Simulation summary

With r2SCAN meta-GGA, we obtain for La9B3C6I5 [Pmmn] an electron occupation of the 5d subshell per lanthanum atom of 2.0, a centroid of the occupied La 5d PDOS (EF = 0) of -3.22 eV, an electron occupation of the 4f subshell per lanthanum atom of 0.2, a centroid of the occupied La 4f PDOS (EF = 0) of -2.84 eV, an electron occupation of the 2p subshell per boron atom of 2.2 and an electron occupation of the 2p subshell per carbon atom of 3.1.
With r2SCAN meta-GGA, we obtain for rhombohedral cesium niobium fluoride CsNbF6 [R-3] an electron occupation of the 5p subshell per cesium atom of 6.0, a barycentre of the filled part of the Cs 5p band referenced to the valence band edge Ev of -3.03 eV, an electron occupation of the 4d subshell per niobium atom of 2.2, a barycentre of the filled part of the Nb 4d band referenced to the valence band edge Ev of -2.60 eV, an electron occupation of the 2p subshell per fluorine atom of 5.5 and a barycentre of the filled part of the F 2p band referenced to the valence band edge Ev of -1.05 eV.